Compound  Symmetry  Case  Functional  Remark  Result
RhMnCaSi2  No. 119  -  DFT-HSE06  -  calculated band gap 0.0 eV
AgPd7Te2  No. 139  -  DFT-r2SCAN  -  states at Fermi level with spin-orbit coupling 0.53 per eV per atom
ThNa2Sb2  No. 164  +0.75% shear strain between [1-100] and [11-20]  DFT-HSE06  doubtful  hole mass (harmonic mean over directions) 0.324 m_e
GaN  -  P–H complex (P_N–H_i)  DFT-HSE06  -  binding energy (positive if they attract) (P_N(0) + H_i(+1) → P_N–H_i(+1)) 0.03 eV; binding energy (positive if they attract) (P_N(0) + H_i(-1) → P_N–H_i(-1)) 0.35 eV
LaBiO2Te  I4mm  -  DFT-r2SCAN  -  hole mass (in the ab plane) 0.46 m_e; hole mass (along c) 46 m_e
ScZnRbTe3  No. 63  -  r2SCAN+rVV10  -  shear modulus 16 GPa; Young's modulus 40 GPa
Sm2O2S  No. 164  -  DFT-r2SCAN  -  elastic constant (C11) 204 GPa; elastic constant (C12) 90.9 GPa; elastic constant (C13) 78.0 GPa; elastic constant (C33) 195 GPa; elastic constant (C44) 75.9 GPa; elastic constant (C14) 1.3 GPa
BaFe4O7  P63/m  (10-11) surface, ending in O over O and Fe  r2SCAN+U  -  moment within spheres of topmost atoms (Fe) 3.51 μB
γ′-Ni3Al  Pm-3m  +1% uniaxial strain along [001]  PET-OMat-S (machine-learned potential)  -  lowest optical phonon at the zone centre (negative if imaginary) 203.5 cm⁻¹
P6/mmm HfB2(11-20) on P4/nmm WO3(001)  -  -  r2SCAN+rVV10  this method failed a lab check: work of separation  work of separation 2.36 J/m²
In3Sc10Sb3  No. 189  -  DFT-r2SCAN  -  nearest neighbours (Sc–In) 2.89 Å; nearest neighbours (Sc–Sb) 2.89 Å
Sn2ZnSr2  No. 12  -  DFT-r2SCAN  -  states at the Fermi level 0.096 per eV per atom